{"compound": "orthorhombic FISn", "space_group": "Ama2", "system": "wavelength: 1064", "method": "at 1064 nm, r2SCAN carried to HSE06's gap by Miller's rule", "maximum phase-matched effective nonlinear coefficient at 1064 nm [pm/V]": 3.21, "d_eff²/n³ for phase-matched SHG at 1064 nm [pm²/V²]": 1.14, "d_powder(1064 nm) [pm/V]": 36.27, "max. d_SHG (all polarizations parallel, λ = 1064 nm) [pm/V]": 75.36}